DFT results

crystal  symmetry  theory  result
Ti₃O₈Se  #1  r2SCAN  electric field gradient Vzz at Se -35.4 ×10²¹ V/m²; EFG asymmetry parameter η at the Se site 0.16
NiCa₂AsN  #123  r2SCAN  electric field gradient Vzz at N -3.25 ×10²¹ V/m²; EFG asymmetry parameter η at the N site 0.00; abs(CQ) for N 1.61 MHz; max. NQR freq. (N) 1.20 MHz
2H-NbTe2  P63/mmc  r²SCAN+rVV10  electric field gradient Vzz at Nb -7.58 ×10²¹ V/m²; EFG asymmetry parameter η at the Nb site 0.00; abs(CQ) for Nb 58.7 MHz; max. NQR freq. (Nb) 9.78 MHz; electric field gradient Vzz at Te -9.62 ×10²¹ V/m²; EFG asymmetry parameter η at the Te site 0.00
Cs₂PbTe₂O₆  #166  r2SCAN  electric field gradient Vzz at Te -38.7 ×10²¹ V/m²; EFG asymmetry parameter η at the Te site 0.00; electric field gradient Vzz at O 10.2 ×10²¹ V/m²; EFG asymmetry parameter η at the O site 0.04; abs(CQ) for O 6.32 MHz; max. NQR freq. (O) 1.90 MHz
Nb₅Si₂As  #140  r2SCAN  electric field gradient Vzz at Si 2.16 ×10²¹ V/m²; EFG asymmetry parameter η at the Si site 0.49; electric field gradient Vzz at As 5.87 ×10²¹ V/m²; EFG asymmetry parameter η at the As site 0.00; abs(CQ) for As 44.1 MHz; max. NQR freq. (As) 22.1 MHz
Nb₂CuS₆  #12  r²SCAN+rVV10  electric field gradient Vzz at Cu -0.81 ×10²¹ V/m²; EFG asymmetry parameter η at the Cu site 0.67; abs(CQ) for Cu 4.29 MHz; max. NQR freq. (Cu) 2.30 MHz; electric field gradient Vzz at Nb -5.55 ×10²¹ V/m²; EFG asymmetry parameter η at the Nb site 0.74
AgPt₅Pd₂  #55  r2SCAN  electric field gradient Vzz at Pd 1.77 ×10²¹ V/m²; EFG asymmetry parameter η at the Pd site 0.11; abs(CQ) for Pd 28.2 MHz; max. NQR freq. (Pd) 8.44 MHz; electric field gradient Vzz at Ag 0.95 ×10²¹ V/m²; EFG asymmetry parameter η at the Ag site 0.76
Zn₃Au₄Cr  #166  r2SCAN  electric field gradient Vzz at Cr 0.63 ×10²¹ V/m²; EFG asymmetry parameter η at the Cr site 0.96; abs(CQ) for Cr 2.28 MHz; max. NQR freq. (Cr) 1.31 MHz
Al₂SrH₂  #164  r2SCAN  electric field gradient Vzz at Sr 1.34 ×10²¹ V/m²; EFG asymmetry parameter η at the Sr site 0.00; abs(CQ) for Sr 9.92 MHz; max. NQR freq. (Sr) 1.65 MHz; electric field gradient Vzz at Al 1.87 ×10²¹ V/m²; EFG asymmetry parameter η at the Al site 0.00
GaRu₂Y₅  #140  r2SCAN  electric field gradient Vzz at Ru -6.30 ×10²¹ V/m²; EFG asymmetry parameter η at the Ru site 0.00; abs(CQ) for Ru 70.1 MHz; max. NQR freq. (Ru) 21.0 MHz; electric field gradient Vzz at Ga -0.09 ×10²¹ V/m²; EFG asymmetry parameter η at the Ga site 0.00
ZrMgP  #129  r2SCAN  electric field gradient Vzz at Mg -2.82 ×10²¹ V/m²; EFG asymmetry parameter η at the Mg site 0.00; abs(CQ) for Mg 13.6 MHz; max. NQR freq. (Mg) 4.07 MHz; electric field gradient Vzz at Zr 0.53 ×10²¹ V/m²; EFG asymmetry parameter η at the Zr site 0.00
Al₃FeY₂  #194  r2SCAN  electric field gradient Vzz at Y 4.66 ×10²¹ V/m²; EFG asymmetry parameter η at the Y site 0.03; electric field gradient Vzz at Fe -2.74 ×10²¹ V/m²; EFG asymmetry parameter η at the Fe site 0.07; electric field gradient Vzz at Al -1.72 ×10²¹ V/m²; EFG asymmetry parameter η at the Al site 0.60
TaRb₂Br₄F₂  #12  r²SCAN+rVV10  electric field gradient Vzz at Rb -0.71 ×10²¹ V/m²; EFG asymmetry parameter η at the Rb site 0.57; abs(CQ) for Rb 2.30 MHz; max. NQR freq. (Rb) 1.21 MHz; electric field gradient Vzz at Ta -25.0 ×10²¹ V/m²; EFG asymmetry parameter η at the Ta site 0.06
UH₄C₈O₆  #2  r²SCAN+rVV10  electric field gradient Vzz at U 101 ×10²¹ V/m²; EFG asymmetry parameter η at the U site 0.11
PdRhY₂  #123  r2SCAN  electric field gradient Vzz at Y -1.90 ×10²¹ V/m²; EFG asymmetry parameter η at the Y site 0.34; electric field gradient Vzz at Rh -1.77 ×10²¹ V/m²; EFG asymmetry parameter η at the Rh site 0.00; electric field gradient Vzz at Pd 0.93 ×10²¹ V/m²; EFG asymmetry parameter η at the Pd site 0.00
RuCrY₂O₇  #74  r²SCAN+U  electric field gradient Vzz at Cr -2.72 ×10²¹ V/m²; EFG asymmetry parameter η at the Cr site 0.27; abs(CQ) for Cr 9.88 MHz; max. NQR freq. (Cr) 5.00 MHz; electric field gradient Vzz at Ru 8.03 ×10²¹ V/m²; EFG asymmetry parameter η at the Ru site 0.24